Computed values

Formula & Symmetry & Functional & Shortest nearest-neighbor distance [Å] \\
\hline
CoSi$_2$Ta$_2$ & C2/m & r2SCAN & 2.194 \\
Cu$_2$GeHgS$_3$Se & Cm & HSE06 & 2.245 \\
Cr$_2$O$_8$Sr$_3$ & C2 & r2SCAN & 1.679 \\